According to DFT-HSE06, Fr2GeAs2 (Ibam, #72) has a volume of the conventional unit cell of 784.3 Å³, a number of formula units Z of 4 and a volume per atom of 39.22 Å³. At the DFT (LDA) level, TiHf2C3 (P-3m1, #164) shows a unit cell volume of 67.50 Å³ and a number of formula units Z of 1. At the DFT-r2SCAN level, La3Sb2Se3 (P21/m) shows a cell volume (16 atoms) of 493.9 Å³. According to DFT-r2SCAN, orthorhombic calcium bromide has a unit cell volume of 197.6 Å³ and a number of formula units Z of 2. According to PET-OMAD-S (machine-learned potential), LiAg2SbTe4 (I-42m, #121) has a unit-cell volume of 513.2 Å³ and a number of formula units Z of 2. According to DFT-PBEsol, Zr2PdSi2 (C2/m) has a unit cell volume (20 atoms) of 334.6 Å³. According to DFT-r2SCAN, NiSc2As (Pmc21, #26) has a volume of the unit cell (Z = 2) of 141.0 Å³. According to DFT-r2SCAN, SrIn (Fdd2) has a unit cell volume (64 atoms) of 2202 Å³.